r2SCAN+rVV10 with HSE06 band edges run on InGa2Te3 in C2/m, Sb on Te's site, site 4i at 0.16 0 0.69 finished: transition level above valence band (0/-1) = 0.15 eV, transition level below conduction band (0/-1) = 1.46 eV
DFT-r2SCAN run on matlockite (PbClF) in P4/nmm finished: rms displacement along one axis at 298 K (Pb) = 0.121 Å, rms displacement along one axis at 298 K (Cl) = 0.125 Å, rms displacement along one axis at 298 K (F) = 0.117 Å
DFT-HSE06 run on wurtzite GaN in P63mc, C on N's site next to O on N's site (remark: shallow levels aren't counted) finished: highest stable charge = 1 e, lowest stable charge = 0 e
r2SCAN+rVV10 run on FeSe2 (001)/Zr3GeO8 (101) junction finished: work of separation = 1.04 J/m², shortest distance across = 1.88 Å, interface dipole = 0.50 eV
rVV10 run on HfTiPtS6 in Cm finished: lowest optical phonon at the zone centre (negative if imaginary) = -67.43 cm⁻¹
DFT-r2SCAN run on LaPd2Cu3 in P6/mmm finished: electrons per atom (filled shells, Cu 3d) = 9.7, band centre from the Fermi level (filled shells, Cu 3d) = -2.94 eV
DFT-r2SCAN run on PtBi2S in R-3m finished: colour CIELAB (L*) = 84, colour CIELAB (a*) = -3, colour CIELAB (b*) = 0.00, colour CIELAB (C*) = 3
r2SCAN+U run on CaCoGe2O6 in C2/c finished: Neel temperature = 16 K, mean field temperature = 22 K, Curie Weiss temperature = -2.2 K, magnon bandwidth = 5.7 meV, fastest magnon speed = 1.6 km/s, slowest magnon speed = 0.91 km/s
DFT-r2SCAN run on W2Rh3Ir3 in Pm finished: volume = 14.2 Å³/atom
r2SCAN+rVV10 run on (01-111)-oriented Ge3As2Se6 surface in R-3m, terminated by Se over Ge3As2Se4 finished: surface energy = 0.31 J/m2
DFT-r2SCAN run on MgGaSn4 in P21/c finished: reflectance (450 nm) = 82 %, reflectance (550 nm) = 82 %, reflectance (633 nm) = 82 %, reflectance (650 nm) = 82 %
PET-OMAD-S (machine-learned potential) run on (11-20)-oriented InAl2 surface in P-3m1, 4.5 Å thick film finished: surface energy = 0.72 J/m2